Crystal & Symmetry & System & Theory & Remark & Result & expt. \\
\hline
YAuAl & Pnma & - & v2-sregTM & - & computed E$_{gap}$ 0.00 eV & - \\
hexagonal CaP(10$\bar{1}$0) on a cubic CdTe(110) substrate & - & - & r2SCAN+rVV10 & - & interface separation energy 0.91 J/m^2; shortest interfacial contact distance 2.56 angstrom; interface dipole potential step ΔV -1.23 eV & - \\
ordered Mg$_{0.75}$Cd$_{0.25}$Se & R$\bar{3}$m, no. 166 & - & PBEsol & - & ε(0) 21.2 & - \\
Mg$_{2}$IrPt & P4/mmm, no. 123 & - & r²SCAN & - & E$_{form}$ -0.63 eV atom⁻¹ & - \\
WFe$_{3}$ & Immm, no. 71 & - & r²SCAN & - & abs. cross section per particle volume (small sphere in water, 400–700 nm) 10 μm²/μm³; abs. cross section per particle volume (small sphere in water, 700–1350 nm) 3.9 μm²/μm³ & - \\
Rb2PbPuSe4 & P2/m & - & r2SCAN+rVV10 & - & square root of the a-axis mean-square displacement of Rb at 298 K 0.148 angstrom; b-axis RMS displacement of Rb at 298 K 0.143 angstrom; rms thermal displacement of Rb atoms parallel to c at 298 K 0.133 angstrom; square root of the a-axis mean-square displacement of Pb at 298 K 0.120 angstrom; b-axis RMS displacement of Pb at 298 K 0.122 angstrom; rms thermal displacement of Pb atoms parallel to c at 298 K 0.123 angstrom & - \\
rock-salt GaN & Fm-3m & - & r²SCAN & - & κ$_{L}$ along a at 300 K (BTE, r2SCAN) 10.82 W m⁻¹ K⁻¹; BTE-calculated b-direction phonon thermal conductivity κ$_{ph}$ at 300 K in r2SCAN 10.82 W m⁻¹ K⁻¹; c-axis phonon thermal conductivity κ$_{ph}$ at T = 300 K (Boltzmann transport equation, r²SCAN meta-GGA) 10.82 W m⁻¹ K⁻¹; phonon mean free path at 50% cumulative lattice thermal conductivity at 300 K (BTE, r2SCAN) 21.2 nm; isotope-pure κ$_{ph}$ at T = 300 K, averaged over directions (BTE, r2SCAN) 10.87 W m⁻¹ K⁻¹; r2SCAN BTE 4ph share of heat-carrying phonon scattering at T = 300 K 10.5 % & GaN (P63mc): thermal conductivity = 2 W/(cm K) (single crystal, 1e+18 carriers per cm³, in the basal plane, 298 K, n-type, laser flash); GaN (wurtzite, P63mc): thermal conductivity = 225 W/(m K) (along c, low defect density, natural isotopes) \\
Ga$_{2}$AlB$_{2}$Sb$_{5}$ & R3m, no. 160 & - & HSE06 & - & E$_{form}$ 0.14 eV atom⁻¹ & - \\
InSn$_{5}$Te$_{6}$ & C2/m, no. 12 & - & r2SCAN+rVV10 & - & computed E$_{gap}$ 0.00 eV & - \\
thallium rhodium protactinium selenide (Tl3RhPa2Se6) & C2/m, #12 & - & r2SCAN+rVV10 & - & DOS at the Fermi level (SOC included) 0.47 per eV per atom & - \\
TaPtZn & P-62m & - & r²SCAN & - & EFG V$_{zz}$ (Ta) 10.6 ×10²¹ V/m²; tantalum electric field gradient (EFG) asymmetry parameter 0.89; size of the Ta NMR quadrupolar coupling C$_{Q}$ 816 MHz; highest nuclear quadrupole resonance frequency of tantalum 160 MHz; EFG V$_{zz}$ (Zn) 3.58 ×10²¹ V/m²; zinc electric field gradient (EFG) asymmetry parameter 0.10 & - \\
SrAu$_{9}$Al$_{2}$ & I4$_{1}$/amd, no. 141 & - & r²SCAN & - & abs. cross section per particle volume (small sphere in water, 400–700 nm) 31 μm²/μm³; abs. cross section per particle volume (small sphere in water, 700–1350 nm) 2.2 μm²/μm³ & - \\
Sc$_{3}$GaAl$_{3}$P$_{7}$ & R3m, no. 160 & - & r²SCAN & - & E$_{form}$ -0.84 eV atom⁻¹ & - \\
SrPdV$_{2}$O$_{8}$ & P$\bar{3}$m1, no. 164 & - & r²SCAN & - & average atomic basin volume of strontium from Bader analysis 17.5 Å^3; average atomic basin volume of palladium from Bader analysis 10.7 Å^3; average atomic basin volume of vanadium from Bader analysis 7.8 Å^3; average atomic basin volume of oxygen from Bader analysis 16.1 Å^3 & - \\
Ca$_{3}$Cu$_{7}$Ga$_{2}$ & C2/m, no. 12 & - & SCAN+rVV10 & - & D(E) averaged from about 0.4 eV below to about 0.4 eV above E$_{F}$ 0.442 states/eV per atom & - \\
CsKPuCl$_{6}$ & P$\bar{3}$1c, no. 163 & - & r2SCAN+rVV10 & - & N$_{v}$ at 300 K 4.6e+20 cm^-3; energy offset ΔE to the next same-spin valence band 0.00 eV; energy distance to the opposite-spin VBM 0.75 eV & - \\
Nb$_{12}$IrAu$_{3}$ & Pmmm, no. 47 & - & r²SCAN & - & reflectance at 450 nm 65 %; reflectance at 550 nm 65 %; reflectance at 633 nm 66 %; reflectance at 650 nm 66 % & - \\
junction between β-Al$_{0.5}$In$_{0.25}$Ga$_{1.25}$O$_{3}$ and β-Ga$_{2}$O$_{3}$ grown on β-Al$_{0.75}$Ga$_{1.25}$O$_{3}$(010) & - & - & a dielectric-dependent hybrid + spin-orbit coupling & this method failed a lab check: barrier for holes & band offset VBM(first layer) − VBM(second layer) 0.167 eV & - \\
Ca$_{10}$(AsO$_{4}$)$_{6}$(CO$_{3}$) & P1, no. 1 & - & r²SCAN & - & computed E$_{gap}$ 4.43 eV & - \\
Au2Zn3 & Fdd2 & - & r²SCAN & - & E$_{form}$ -0.17 eV atom⁻¹ & - \\
ZnZrNb$_{2}$O$_{8}$ & P2, no. 3 & Al dopant on a Zr site, growth conditions most conducive to defect formation & r2SCAN with HSE06 band edges & further charges may be stable & E$_{form}$ at the VBM (q = +1) 1.38 eV; E$_{form}$ at the VBM (q = -1) 2.79 eV & - \\
La2ZnS4 & Pnma & - & r2SCAN+rVV10 & - & specific isochoric heat capacity c$_{v}$ at T = 298 K 0.345 J/(g K) & - \\
monoclinic TiS$_{3}$(001)/rhombohedral SrZrN$_{2}$(10$\bar{1}$4) heterostructure & - & - & r2SCAN+rVV10 with HSE06 band edges & - & band offset VBM(film) − VBM(substrate) -0.690 eV; band offset CBM(film) − CBM(substrate) -0.751 eV & - \\
Zr$_{2}$Au$_{4}$Zn$_{3}$ & C2/m, no. 12 & - & r²SCAN & - & unscreened plasma energy of the conduction electrons 3.92 eV; unscreened plasma energy (minimum over polarisation directions) 3.30 eV; lowest plasmon energy 12.59 eV; quasi-static Q$_{LSPR}$ (−ε$_{1}$/ε$_{2}$) at 633 nm 0.02; solar energy absorption of an opaque layer 43 %; VLT (10 nm film) 23 % & - \\
Si2N2O & - & B migration by the interstitial mechanism, orthorhombic, charge -1 & RPA+ on r2SCAN's orbitals & this method missed its lab check & barrier height for (0 0 1) in-plane migration 3.36 eV & - \\
AgC$_{5}$N$_{6}$H$_{3}$ & P2$_{1}$/c, no. 14 & +2.4% [001] uniaxial strain & PBEsol & without LO-TO splitting & highest optical phonon frequency at Γ 3067 cm-1 & - \\
BaMg$_{2}$Hf$_{2}$O$_{7}$ & I4/mmm, no. 139 & calculated at 300 K & r²SCAN & - & median v$_{g}$ (heat carriers, highest-κ direction) 2.3 km s⁻¹; median phonon scattering time for heat-carrying modes in the direction of best heat conduction 2.6 ps & - \\
BaTaF7 & Pa-3 & F vacancy, site 24d at 0.1 0.13 0.77 & r2SCAN with HSE06 band edges & - & (0/+1) level relative to the valence band maximum 6.63 eV; (0/+1) level's depth below the conduction band minimum 1.43 eV & - \\
ZnIn2S4 & P-42m & - & r²SCAN & - & distance to the convex hull 13 meV/atom; energy of cohesion 3.40 eV atom⁻¹; crystal density 4.17 g/cm³ & ZnIn2S4 ((III)a layered polytype, R3m): density = 4.42 g/cm³ \\
hexagonal Tc(0001) on a monoclinic ZnWO$_{4}$(010) substrate & - & - & r2SCAN+rVV10 & - & shortest interfacial contact distance 2.12 angstrom; interface dipole potential step ΔV 0.45 eV & - \\
LaMg$_{5}$P$_{4}$ & P$\bar{3}$m1, no. 164 & - & r²SCAN & - & La 5d PDOS per atom integrated over occupied states 2.3; La 4f PDOS per atom integrated over occupied states 0.2; mean energy of the filled lanthanum 4f states measured from the Fermi level -2.67 eV; P 3p PDOS per atom integrated over occupied states 4.8; mean energy of the filled phosphorus 3p states measured from the Fermi level -3.73 eV & - \\
ErBi$_{2}$O$_{4}$Br & P4/mmm, no. 123 & calculated at 600 K & r²SCAN & - & κ$_{lat}$ (a axis) 4.3 W m⁻¹ K⁻¹; LTC along the b-axis 4.3 W m⁻¹ K⁻¹; LTC along the c-axis 0.77 W m⁻¹ K⁻¹ & - \\